DFT results

[r²SCAN] Mg1 Se2 Sn1 (R-3m, #166): highest phonon frequency = 276 cm-1, highest longitudinal phonon frequency at gamma = 275 cm-1, mean phonon frequency = 118 cm-1, Debye temperature of the mean phonon frequency = 225 K, widest phonon gap = 0 cm-1, zero point energy = 21.9 meV/atom
[r2SCAN+U] Cr1 H1 O8 Se3 (Pnma, #62): highest phonon frequency = 3655 cm-1, highest longitudinal phonon frequency at gamma = 3655 cm-1
[r²SCAN] barylite (BaBe2Si2O7) (Pnma, #62): highest phonon frequency = 1124 cm-1, highest longitudinal phonon frequency at gamma = 1124 cm-1, mean phonon frequency = 525 cm-1, Debye temperature of the mean phonon frequency = 1008 K, widest phonon gap = 25 cm-1, zero point energy = 97.7 meV/atom
[r²SCAN] caesium nitrate (CsNO3) (P31, #144): highest phonon frequency = 1446 cm-1, highest longitudinal phonon frequency at gamma = 1446 cm-1, mean phonon frequency = 464 cm-1, Debye temperature of the mean phonon frequency = 890 K, widest phonon gap = 544 cm-1, zero point energy = 86.3 meV/atom
[r²SCAN] Ge3 Ta5 (I4/mcm, #140): highest phonon frequency = 293 cm-1, mean phonon frequency = 160 cm-1, Debye temperature of the mean phonon frequency = 307 K, widest phonon gap = 0 cm-1, zero point energy = 29.8 meV/atom, isochoric specific heat at 298 K = 0.168 J/(g K)
[r²SCAN] Bi2 F2 O9 Rb2 Se3 (Cm, #8): highest phonon frequency = 830 cm-1, highest longitudinal phonon frequency at gamma = 830 cm-1, mean phonon frequency = 284 cm-1, Debye temperature of the mean phonon frequency = 544 K, widest phonon gap = 139 cm-1, zero point energy = 52.8 meV/atom
[r²SCAN] CaGa2O4 (Pna21): highest phonon frequency = 792 cm-1, highest longitudinal phonon frequency at gamma = 792 cm-1, mean phonon frequency = 360 cm-1, Debye temperature of the mean phonon frequency = 690 K, widest phonon gap = 73 cm-1, zero point energy = 66.9 meV/atom
[r²SCAN] Bi2(SO4)3 (C2/c): highest phonon frequency = 1255 cm-1, highest longitudinal phonon frequency at gamma = 1255 cm-1, mean phonon frequency = 477 cm-1, Debye temperature of the mean phonon frequency = 914 K, widest phonon gap = 323 cm-1, zero point energy = 88.6 meV/atom